{"formula": "Nb2NiRuSn2", "sg": "I-42d", "case": "As dopant on a Sn site, in the growth that favours it most", "xc": "r2SCAN with HSE06 band edges", "remark": "further charges may be stable", "formation energy (charge +1, Fermi level at VBM) [eV]": -0.05, "formation energy (charge 0, Fermi level at VBM) [eV]": 0.51}
{"formula": "Ba2Zr7O16", "sg": "R-3", "xc": "DFT (r2SCAN)", "elastic stiffness constant C11 [GPa]": 282, "elastic stiffness constant C12 [GPa]": 137, "elastic stiffness constant C13 [GPa]": 125, "elastic stiffness constant C33 [GPa]": 341, "elastic stiffness constant C44 [GPa]": 97.1, "elastic stiffness constant C14 [GPa]": 1.5}
{"formula": "ZnBeGe2N4", "sg": "I-4", "xc": "DFT (r2SCAN)", "powder d_eff [pm/V]": 3.93, "largest nonlinear optical coefficient d with fundamental and second harmonic polarised in the same direction [pm/V]": 5.37, "Miller coefficient [pm/V]": 0.050}
{"formula": "Ag2MgSnS4", "sg": "I-4", "case": "Sn(3d5/2) photoemission peak", "xc": "hybrid DFT (HSE06)", "E_B measured from E_VBM [eV]": 482.84}
{"formula": "OsBrCl3", "sg": "P21/c", "xc": "r2SCAN+rVV10", "minimum Os–Cl interatomic distance [Å]": 2.25, "minimum Os–Br interatomic distance [Å]": 2.40}
{"formula": "Zn2PtO4", "sg": "P4322", "xc": "DFT (r2SCAN)", "elastic stiffness constant C11 [GPa]": 259, "elastic stiffness constant C12 [GPa]": 131, "elastic stiffness constant C13 [GPa]": 147, "elastic stiffness constant C33 [GPa]": 243, "elastic stiffness constant C44 [GPa]": 68.6, "elastic stiffness constant C66 [GPa]": 50.7}
{"formula": "Ba3Sn9Bi2", "sg": "Immm", "xc": "DFT (r2SCAN)", "Ba 5d contribution to N(E_F) in states per eV per Ba atom": 0.30, "Sn 5s contribution to N(E_F) in states per eV per Sn atom": 0.082, "Sn 5p contribution to N(E_F) in states per eV per Sn atom": 0.37, "Bi 6s contribution to N(E_F) in states per eV per Bi atom": 0.027, "Bi 6p contribution to N(E_F) in states per eV per Bi atom": 0.39}
{"formula": "InAl3PSb3", "sg": "R3m", "case": "-3% uniaxial strain along [11-20]", "xc": "optPBE-vdW", "average volume per atom [Å3/atom]": 29.0}
{"formula": "Mg4Ag3In", "sg": "P4/mmm", "xc": "DFT (PBEsol)", "lowest zone-center optical phonon frequency (negative if imaginary) [cm⁻¹]": 48.89, "e-ph resistivity at 300 K (I ∥ ab) [μΩ·cm]": 7.255, "c-axis electron-phonon resistivity at 300 K [μΩ·cm]": 7.768, "λ_e-ph": 0.328, "electron mean free path λ (300 K) [nm]": 16.34}
{"formula": "Na2NiH4", "sg": "I4/mmm", "case": "Pd dopant on a Ni site, 1 in 9", "xc": "DFT (r2SCAN)", "N(E) within ~0.4 eV of E_F [states/eV per atom]": 0.150}
{"formula": "Sr5Ta4O15", "sg": "P-3c1", "case": "holes", "xc": "HSE06 with spin–orbit coupling", "remark": "The holes are so heavy that they may hop rather than move in bands, which the calculation assumes", "S at carrier concentration 1e+18 cm⁻³ and T = 900 K [μV/K]": 882, "S at carrier concentration 1e+19 cm⁻³ and T = 900 K [μV/K]": 683, "S at carrier concentration 1e+20 cm⁻³ and T = 900 K [μV/K]": 485, "S at carrier concentration 1e+21 cm⁻³ and T = 900 K [μV/K]": 286}
{"formula": "SrAg3As2", "sg": "C2/m", "xc": "DFT (r2SCAN)", "Sr 4d contribution to N(E_F) in states per eV per Sr atom": 0.14, "Ag 4d contribution to N(E_F) in states per eV per Ag atom": 0.052, "As 4s contribution to N(E_F) in states per eV per As atom": 0.036, "As 4p contribution to N(E_F) in states per eV per As atom": 0.36}
{"formula": "K4PbO4", "sg": "P-1", "xc": "DFT (r2SCAN)", "rms displacement of O along the a axis at 298 K [Å]": 0.138, "square root of the b-axis mean-square displacement of O at 298 K [Å]": 0.138, "rms thermal displacement of O atoms parallel to c at 298 K [Å]": 0.142}
{"formula": "HgZnSe2", "sg": "I-42d", "case": "Li dopant on a Zn site", "xc": "r2SCAN+rVV10 with HSE06 band edges", "(0/1−) level relative to the valence band maximum [eV]": 0.02, "(0/1−) level's depth below the conduction band minimum [eV]": 0.98}
{"formula": "BeTe", "sg": "R-3m", "xc": "r2SCAN+rVV10", "enthalpy of formation [eV per atom]": -0.35}
{"formula": "KCdSb", "sg": "P4/nmm", "xc": "r2SCAN with spin–orbit coupling", "remark": "The undoped crystal's own electrons and holes change the coefficient by 10 μV/K or more up to 10²⁰ per cm³ at 300 K, up to 10²⁰ at 600 K and up to 10²⁰ at 900 K, and the second set's often at heavier doping and lower temperature too. Those values, of which some even have their sign reversed, hang on the gap, and on giving electrons and holes the same relaxation time. r2SCAN usually makes a gap too narrow. HSE06 gives these bands a gap of 0.14 eV", "thermoelectric power of the undoped crystal parallel to the a axis at 300 K [μV/K]": -38, "thermoelectric power of the undoped crystal parallel to the a axis at 600 K [μV/K]": -38, "thermoelectric power of the undoped crystal parallel to the a axis at 900 K [μV/K]": -32}